r2SCAN run on potassium cadmium bismuth chloride KCdBiCl6 [P312, No. 149] finished: cell volume V (Z = 1) = 283.6 Å³, volume per atom = 31.51 Å³
MACE-MPA-0 (machine-learned potential) run on intermetallic TiRuIrAl [P4mm, No. 99] finished: unit cell volume (Z = 1) = 56.82 Å³
r2SCAN+rVV10 run on Pa2SI8 [C2/m, No. 12] finished: volume of the conventional unit cell = 1051 Å³, number of atoms in the cell = 22
r2SCAN run on Sn2SiGeO8 [Immm, No. 71] finished: volume of the conventional unit cell = 247.0 Å³, number of atoms in the cell = 24, volume per atom = 10.29 Å³
PBEsol, at 300 K with vibrations, on the crystal relaxed again in that run on skutterudite IrAs3 finished: volume of the conventional unit cell = 614.4 Å³, number of atoms in the cell = 32
SevenNet-l3i5 (machine-learned potential) run on intermetallic OsBi2 [Pnnm, No. 58] finished: volume of the unit cell (6 atoms) = 146.6 Å³, volume per atom = 24.43 Å³
PBEsol run on scheelite-type MoCaO4 [I4_1/a, No. 88] finished: cell volume (24 atoms) = 306.3 Å³
rev-vdW-DF2 run on HgPb3Se2Te2 [P3m1, No. 156] finished: volume of the unit cell = 328.8 Å³, number of atoms in the cell = 8
r2SCAN run on Rh6MgSi3Sb [P-6m2, No. 187] finished: unit cell volume (11 atoms) = 164.0 Å³, volume per atom = 14.91 Å³
PBEsol run on Sc4AgAuHgAl [C2/m] finished: cell volume (Z = 4) = 628.0 Å³
r2SCAN run on molybdenum phosphide MoP [P-6m2, No. 187] finished: volume of the unit cell (Z = 1) = 28.84 Å³
r2SCAN+rVV10 run on sodium magnesium aluminum sulfide NaMg3AlS5 [P1, No. 1] finished: cell volume (Z = 1) = 177.3 Å³